Simulation summary

With GGA-PBEsol, we obtain for Sc5PdGa4 (space group P4/mmm) a volume of the conventional unit cell (10 atoms) of 180.2 Å³.
Calculations on Hf3SnO8 (space group C222, orthorhombic) with MACE-MPA-0 (machine-learned potential) yield a unit-cell volume of 341.1 Å³, a number of formula units Z of 2 and a volume per atom of 14.21 Å³.
Calculations on CsKGe2Bi2 (space group P3m1, trigonal) with LAK yield a cell volume of 232.8 Å³ and a number of formula units Z of 1.
Calculations on Mg2ZrSnO6 (space group Fm-3m, cubic) with r²SCAN yield a conventional cell volume (40 atoms) of 524.7 Å³.
Calculations on VCrNi8 (space group P4/m, tetragonal) with r²SCAN yield a volume of the unit cell (10 atoms) of 106.3 Å³.
With GGA-PBEsol, we obtain for NbRhNi2 (space group P4/mmm, tetragonal) a unit-cell volume of 50.94 Å³, a number of formula units Z of 1 and a volume per atom of 12.73 Å³.
Calculations on LiSc2O3 (space group Cmcm, orthorhombic) with r2SCANh yield a unit cell volume of 243.8 Å³ and a number of formula units Z of 4.
With r²SCAN, we obtain for BaIn2Te2Se2 (space group C2, monoclinic) a volume of the unit cell (Z = 2) of 494.1 Å³.